LiO (space group C2/m), at a pressure of 3 GPa | HSE06+BSE | Eb^exc of the direct-exciton ground state 2.791 eV | first bright exciton energy EX 4.410 eV
BTe (space group Fmm2) | HSE06+BSE | Eb^exc of the direct-exciton ground state 0.264 eV | R at 589 nm 28.20 % | refractive index n (λ = 589 nm) 3.265
Tl₂SnF₂Br₄ (space group C2/m) | HSE06+BSE | Eb^exc of the direct-exciton ground state 0.686 eV
C₅H₈S₃ (space group C2/c) | HSE06+BSE | Eb^exc of the direct-exciton ground state 2.341 eV | first bright exciton energy EX 2.609 eV
MgCdF4 (space group I41md) | HSE06+BSE | Eb^exc of the direct-exciton ground state 1.512 eV | first bright exciton energy EX 5.396 eV | refractive index at λ = 589 nm from the Bethe–Salpeter equation 1.531
LaAuO₃ (space group Ama2) | HSE06+BSE (remark: doubtful) | Eb^exc of the direct-exciton ground state 1.213 eV | first bright exciton energy EX 2.886 eV
MgTe₂ (space group Pnnm), (010) surface, film thickness 7.0 Å | HSE06+BSE | Eb^exc of the direct-exciton ground state 0.541 eV
YLuH₂O₂S₂ (space group Pm), -1.2% equibiaxial strain in (001) | HSE06+BSE (remark: doubtful) | Eb^exc of the direct-exciton ground state 0.522 eV
Rb₂UO₄ (space group Cmmm) | HSE06+BSE (remark: doubtful) | Eb^exc of the direct-exciton ground state 2.216 eV | first bright exciton energy EX 2.725 eV
KLuO₂ (space group R-3m) | HSE06+BSE (remark: doubtful) | Eb^exc of the direct-exciton ground state 0.595 eV | first bright exciton energy EX 5.133 eV | refractive index at λ = 589 nm from the Bethe–Salpeter equation 1.916
LaZrBiO6 (space group P312), on the lattice of LaZrSbO6 | HSE06+BSE (remark: doubtful) | Eb^exc of the direct-exciton ground state 0.637 eV | refractive index at λ = 589 nm from the Bethe–Salpeter equation 2.190
CsIF₆ (space group R-3) | HSE06+BSE | Eb^exc of the direct-exciton ground state 2.505 eV | first bright exciton energy EX 2.929 eV | threshold energy for strong absorption (10 per micrometer) 2.817 eV | R at 589 nm 6.760 % | refractive index n (λ = 589 nm) 1.703
K₂S₂O₅ (space group P2₁/m), (001)-plane biaxial strain: -2.25%, cell clamped out of plane | HSE06+BSE | Eb^exc of the direct-exciton ground state 2.087 eV | first bright exciton energy EX 2.953 eV | refractive index at λ = 589 nm from the Bethe–Salpeter equation 1.732
RbAs₄N₃O₆ (space group P6/mmm), with the lattice vectors of KAs₄N₃O₆ | HSE06+BSE | Eb^exc of the direct-exciton ground state 1.280 eV | R at 589 nm 11.42 % | refractive index n (λ = 589 nm) 2.021
CdTa₂O₆ (space group Imm2), with the lattice vectors of ZnTa₂O₆ | HSE06+BSE | Eb^exc of the direct-exciton ground state 0.457 eV | refractive index at λ = 589 nm from the Bethe–Salpeter equation 2.415
CaPbF₆ (space group R-3) | HSE06+BSE | Eb^exc of the direct-exciton ground state 3.102 eV | first bright exciton energy EX 3.446 eV | refractive index at λ = 589 nm from the Bethe–Salpeter equation 1.564
C2H8MgN2O4Se2 (space group P21/c), at 8 GPa | HSE06+BSE | Eb^exc of the direct-exciton ground state 1.460 eV | first bright exciton energy EX 3.477 eV | refractive index at λ = 589 nm from the Bethe–Salpeter equation 1.978
LiBaCa₃B₃N₆ (space group R-3m), with the lattice vectors of LiBaSr₃B₃N₆ | HSE06+BSE | Eb^exc of the direct-exciton ground state 0.548 eV | refractive index at λ = 589 nm from the Bethe–Salpeter equation 2.155
ordered TlCd₀.₅Zn₀.₅F₃ (space group Fm-3m) | G0W0+BSE | Eb^exc of the direct-exciton ground state 0.861 eV | refractive index at λ = 589 nm from the Bethe–Salpeter equation 1.883
Rb₂AsOF₅ (space group I4mm), +1% equibiaxial strain in (110) | HSE06+BSE | Eb^exc of the direct-exciton ground state 2.943 eV
K₂MgC₂O₆ (space group R-3m) | HSE06+BSE | Eb^exc of the direct-exciton ground state 2.591 eV | refractive index at λ = 589 nm from the Bethe–Salpeter equation 1.663
ordered K₀.₅Rb₀.₅GaF₃ (space group P1) | HSE06+BSE | Eb^exc of the direct-exciton ground state 1.866 eV | first bright exciton energy EX 4.599 eV | refractive index at λ = 589 nm from the Bethe–Salpeter equation 1.631
tetragonal MgF₂ | G0W0+BSE | Eb^exc of the direct-exciton ground state 1.646 eV | first bright exciton energy EX 10.12 eV | refractive index at λ = 589 nm from the Bethe–Salpeter equation 1.382 [measured: refractive index = 1.38 (at 500 nm)]
YbOCl (space group R-3m), uniaxially strained by -1% along [11-20] | HSE06+BSE | Eb^exc of the direct-exciton ground state 0.932 eV | first bright exciton energy EX 5.851 eV | refractive index at λ = 589 nm from the Bethe–Salpeter equation 1.982
Ca3Al3Sn2TaO14 (space group P321) | HSE06+BSE | Eb^exc of the direct-exciton ground state 0.851 eV | first bright exciton energy EX 3.992 eV | refractive index at λ = 589 nm from the Bethe–Salpeter equation 1.920
Cs2RbCl3 (space group P-3m1) | HSE06+BSE | Eb^exc of the direct-exciton ground state 1.056 eV | first bright exciton energy EX 5.098 eV | refractive index at λ = 589 nm from the Bethe–Salpeter equation 1.700
fluorite CaF₂ | HSE06+BSE | Eb^exc of the direct-exciton ground state 1.317 eV | first bright exciton energy EX 8.380 eV | refractive index at λ = 589 nm from the Bethe–Salpeter equation 1.573 [measured: exciton binding energy = 1 eV (single crystal, from exciton peak to conduction band bottom, spectra accuracy about 0.6 eV, X-ray emission/quantum yield spectra), refractive index = 1.434 (average index)]
Sr₂Ag₂AsPO₈ (space group Amm2), uniaxially strained by -2% along [010] | HSE06+BSE | Eb^exc of the direct-exciton ground state 0.859 eV | refractive index at λ = 589 nm from the Bethe–Salpeter equation 1.870
Li₃VO₄ (space group I-43m) | G0W0+BSE | Eb^exc of the direct-exciton ground state 1.352 eV | first bright exciton energy EX 3.921 eV | refractive index at λ = 589 nm from the Bethe–Salpeter equation 2.156
AgBC4N4 (space group P-43m) | G0W0+BSE | Eb^exc of the direct-exciton ground state 1.958 eV | first bright exciton energy EX 6.236 eV | threshold energy for strong absorption (10 per micrometer) 6.065 eV | R at 589 nm 4.346 % | refractive index n (λ = 589 nm) 1.527
ordered LiCl₀.₇₅Br₀.₂₅ (space group Pm-3m) | HSE06+BSE | Eb^exc of the direct-exciton ground state 0.732 eV | first bright exciton energy EX 6.593 eV | refractive index at λ = 589 nm from the Bethe–Salpeter equation 1.921
CO₂ (space group Cc) | G0W0+BSE | Eb^exc of the direct-exciton ground state 1.442 eV | first bright exciton energy EX 9.012 eV | refractive index at λ = 589 nm from the Bethe–Salpeter equation 1.764 [measured: CO2 (solid, Pa-3): refractive index = 1.41 (at 589 nm)]